Calculated properties

Task: estimate the r2SCAN result for cubic HoH$_{2}$ (Fm$\bar{3}$m) (remark: metallic, and in good metals electrons carry most of the heat).
Answer: B/G 1.49, longitudinal wave speed c$_{L}$ 4.60 km/s, sound velocity v$_{T}$ (shear mode) 2.73 km/s, Debye sound velocity v$_{D}$ 3.03 km/s, Debye temperature 402 K and minimal lattice thermal conductivity (k$_{min}$) 1.1 W/(m·K)